Simulation summary

Within r²SCAN+rVV10, a-HfScOxNy (Hf:Sc = 85:15, O:N = 50:50) (remark: a learned potential made the glass; this method failed its lab check; its conductivities tend to be low) is found to have a κ_AF(100 K) of 0.396 W/m·K, a κ_AF(150 K) of 0.540 W/m·K, a κ_AF(200 K) of 0.652 W/m·K, a κ_AF(250 K) of 0.736 W/m·K, a κ_AF(400 K) of 0.874 W/m·K and a κ_AF(500 K) of 0.917 W/m·K.
a-SiAlOxNy (Si:Al = 82:18, O:N = 33:67) was studied in r²SCAN+rVV10 (remark: a learned potential made the glass; this method failed its lab check; its conductivities tend to be low), where its κ_AF(100 K) equals 0.493 W/m·K, its κ_AF(150 K) equals 0.797 W/m·K, its κ_AF(200 K) equals 1.03 W/m·K, its κ_AF(250 K) equals 1.21 W/m·K, its κ_AF(400 K) equals 1.51 W/m·K and its κ_AF(500 K) equals 1.62 W/m·K.
amorphous Al56Hf39Ti5 oxide was studied in r²SCAN+rVV10 (remark: a learned potential made the glass; this method failed its lab check; its conductivities tend to be low), where its κ_AF(100 K) equals 0.373 W/m·K, its κ_AF(150 K) equals 0.566 W/m·K, its κ_AF(200 K) equals 0.722 W/m·K, its κ_AF(250 K) equals 0.840 W/m·K, its κ_AF(400 K) equals 1.04 W/m·K and its κ_AF(500 K) equals 1.10 W/m·K.
a-In0.71Ga0.16Zn0.13O1.44 was studied in r²SCAN+rVV10 (remark: a learned potential made the glass; this method failed its lab check; its conductivities tend to be low), where its κ_AF(100 K) equals 0.461 W/m·K, its κ_AF(150 K) equals 0.605 W/m·K, its κ_AF(200 K) equals 0.704 W/m·K, its κ_AF(250 K) equals 0.770 W/m·K, its κ_AF(400 K) equals 0.869 W/m·K and its κ_AF(500 K) equals 0.898 W/m·K.